Calculated properties

Q: What does optB86b-vdW give for hexagonal Zr3AgAl3Si2 (P-62m, No. 189)?
A: The conventional cell volume (9 atoms) is 155.8 Å³.

Q: What does r2SCANh give for tetragonal Mg30CdZnO32 (P4/mmm, No. 123)?
A: The conventional cell volume (Z = 1) is 599.7 Å³.

Task: estimate the SevenNet-l3i5 (machine-learned potential) result for rhombohedral LiGaSe2 (R3m, No. 160).
Answer: conventional cell volume (hexagonal axes) 291.7 Å³ and number of formula units Z 3

Task: estimate the DFT (r2SCAN) result for Ba3Lu2O6 (I4/mmm).
Answer: conventional cell volume 395.6 Å³ and number of atoms in the cell 22

Task: estimate the HSE06+D3 result for Zn4Se2I3Br (C2).
Answer: conventional cell volume (20 atoms) 573.8 Å³

Q: What does DFT (r2SCAN) give for orthorhombic TiO2 (Pnma, No. 62)?
A: The conventional cell volume is 196.7 Å³ and the number of formula units Z is 4.

Q: What does DFT-PBEsol give for Ba2TiSnO6 (Fm-3m)?
A: The conventional cell volume (40 atoms) is 532.1 Å³.

Task: estimate the SevenNet-l3i5 (machine-learned potential) result for tetragonal ZrMoTe8 (P422, No. 89).
Answer: conventional cell volume (Z = 1) 309.9 Å³

Q: What does hybrid DFT (HSE06) give for tetragonal ZnAlBO4 (I-4, No. 82)?
A: The conventional cell volume is 142.5 Å³ and the number of atoms in the cell is 14.

Q: What does rigid-ion Morse (force field) give for quartz-type GeO2?
A: The conventional cell volume is 149.6 Å³ and the number of atoms in the cell is 9.

Q: What does DFT (r2SCAN) give for Hf2ZrNi4Bi2Sb2 (I-42m)?
A: The conventional cell volume (Z = 2) is 452.5 Å³.

Task: estimate the DFT (r2SCAN) result for orthorhombic Ba2ZnO3 (Pnma, No. 62).
Answer: conventional cell volume 411.8 Å³ and number of formula units Z 4